Within r2SCAN+rVV10, monoclinic P₂Se₂S (space group C2) is found to have a unit-cell volume of 491.6 Å³ and a number of formula units Z of 4.

Within r2SCAN meta-GGA, 3C-silver is found to have a unit-cell volume of 69.20 Å³ and a number of atoms in the cell of 4.